With r2SCAN meta-GGA, we obtain for the (010) surface of CoGeS (space group P21/c) (ending in GeS over Co, from the bulk band edges) a surface ionization energy of 4.99 eV.

With r2SCAN+rVV10, we obtain for a (110)-oriented AgMg2InSe4 surface (space group No. 8) (top layer Ag, then Se, from the bulk band edges) a surface ionization energy of 5.29 eV.

With r2SCAN meta-GGA, we obtain for a (010)-oriented Ca2HfO4 surface (space group No. 55) (top layer O, then Ca, from the bulk band edges) a surface ionization energy of 4.99 eV.

Calculations on the (111) surface of PbCu2O2 (space group C2/c) with r2SCAN meta-GGA yield a surface ionization energy of 4.41 eV.

With HSE06 hybrid DFT, we obtain for a (10-10)-oriented Nd3CuGeS7 surface (space group No. 173) (top layer S, then S and Nd, from the bulk band edges) (remark: 4f levels left out) a surface ionization energy of 6.19 eV.

Calculations on a (01-1)-oriented C7H7LaN2O8 surface (space group No. 2) (top layer O, then H (out of HN), CH, O (out of HO), a half-occupied layer of C, CO, H (out of HO), N (out of HN), N and C, from the bulk band edges) with HSE06 hybrid DFT yield a surface ionization energy of 8.60 eV.

Calculations on a (110)-oriented Ca4ZnO5 surface (space group No. 79) (10.4 Å film) with HSE06 hybrid DFT yield a surface ionization energy of 4.35 eV.

Calculations on the (110) surface of MgCrO4 (space group Cmcm) (ending in O over Cr and 2 O, from the bulk band edges) with HSE06 hybrid DFT yield a surface ionization energy of 10.71 eV.

With HSE06 hybrid DFT, we obtain for a (11-20)-oriented BaRuPtO6 surface (space group No. 149) (7.9 Å film) a surface ionization energy of 6.42 eV.

Calculations on the (11-20) surface of InAl3As2Sb2 (space group P3m1) (4.2 Å film) with DFT (PBEsol) yield a surface ionization energy of 5.42 eV.

With DFT (PBEsol), we obtain for a freestanding sheet of Pt3S2TeSe3 (remark: doubtful) an ionization energy of 5.54 eV.

Calculations on the (110) surface of CaTiF5 (space group C2/c) (ending in F over F and Ca, from the bulk band edges) with r2SCAN+U yield a surface ionization energy of 5.07 eV.

With HSE06 hybrid DFT, we obtain for the (010) surface of LaMg2NbN4 (space group Pmn21) (ending in Mg2N2 over N, from the bulk band edges) a surface ionization energy of 5.33 eV.

Calculations on the (100) face of malayaite (CaSnSiO5) (top layer O, then O and CaSnSiO, from the bulk band edges) with r2SCAN meta-GGA yield a surface ionization energy of 7.17 eV.

With r2SCAN+rVV10, we obtain for a (11-1)-oriented AgAuSc2O4 surface (space group No. 10) a surface ionization energy of 5.34 eV.

With HSE06 hybrid DFT, we obtain for the (001) surface of Sr2Sn (space group Pnma) (15.0 Å film) a surface ionization energy of 2.65 eV.